Computed values

Task: estimate the r2SCAN result for LaPtSi (space group P213).
Answer: shear modulus 28.4 GPa, Young's modulus 78.5 GPa, Poisson ratio 0.38, density 8.94 g/cm³, hydrostatic bulk modulus 113 GPa and universal anisotropy index 0.41

Task: estimate the r2SCAN result for HfZrTiNi3PdAs4 (space group Pm).
Answer: states at the Fermi level per eV per atom of its element (As 4p) 0.055

Task: estimate the PBEsol result for L21 MnCo2Si (biaxial ε∥ = +1.5%, (110) plane).
Answer: density of states within about 0.2 eV of the Fermi level 0.311 states/eV per atom, mean Fermi velocity 5.013 10⁵ m/s, spin polarisation near the Fermi level 98.79 %, largest spin moment on one atom 2.933 μB, energy relative to the unstrained cell 6.733 meV/atom and mean in-plane stress, positive in tension 6.486 GPa
In experiments on unstrained MnCo2Si (Heusler, Fm-3m), the ordered moment is 3.57 μB (for Mn).

Q: What does HSE06 give for EuDy2S4 (space group Pnma) (remark: 4f levels left out)?
A: The calculated band gap is 1.6 eV.

Task: estimate the r2SCAN result for Y2NiIr2 (space group Immm).
Answer: absorption of a small sphere in water (400 to 700 nm) 15 μm²/μm³ and absorption of a small sphere in water (700 to 1350 nm) 4.7 μm²/μm³

Task: estimate the r2SCAN result for La5CuS8 (space group I-4).
Answer: energy above hull 103 meV/atom, cohesive energy 5.55 eV/atom and density 5.13 g/cm³

Q: What does r2SCAN give for ZrPd12Al3 (space group P4/mmm)?
A: The nearest neighbours (Pd–Al) is 2.69 Å, the nearest neighbours (Pd–Pd) is 2.73 Å and the nearest neighbours (Zr–Pd) is 2.78 Å.

Q: What does r2SCAN+rVV10 give for BaLaMnSe4 (space group Cmcm)?
A: The volume is 27 Å³/atom.

Q: What does r2SCAN with HSE06 band edges give for Ce_Mg in MgHfN2 (space group I41/amd) (at the chemical potential limit most favorable to the defect)?
A: The formation energy with Fermi level at valence band top (charge +2) is -2.04 eV, the formation energy with Fermi level at valence band top (charge +1) is -0.26 eV and the formation energy with Fermi level at valence band top (charge 0) is 1.52 eV.

Task: estimate the r2SCAN result for Ag2CdGeSeS3 (space group Pc).
Answer: volume 24 Å³/atom

Task: estimate the r2SCAN result for TiV3C (space group Pnma).
Answer: interband ε2 (0.5 eV) 90, interband ε2 (0.75 eV) 53, interband ε2 (1 eV) 41, interband ε2 (1.25 eV) 37, interband ε2 (1.5 eV) 30 and interband ε2 (2 eV) 24

Q: What does r2SCAN give for RePO5 (space group C2/c)?
A: The shear modulus is 48.0 GPa, the Young's modulus is 119 GPa, the Poisson ratio is 0.24, the density is 4.82 g/cm³, the hydrostatic bulk modulus is 65.5 GPa and the universal anisotropy index is 1.2.